Calculated properties

Task: estimate the r²SCAN+rVV10 result for C26H30Cu2N4O10 (space group P-1).
Answer: ΔHf -0.35 eV per atom

Q: What does r²SCAN give for NiZnSb2 (space group P-3m1)?
A: The interband imaginary permittivity ε″ at 0.5 eV is 41, the interband imaginary permittivity ε″ at 0.75 eV is 67, the interband imaginary permittivity ε″ at 1 eV is 53, the interband imaginary permittivity ε″ at 1.25 eV is 47, the interband imaginary permittivity ε″ at 1.5 eV is 48 and the interband imaginary permittivity ε″ at 2 eV is 20.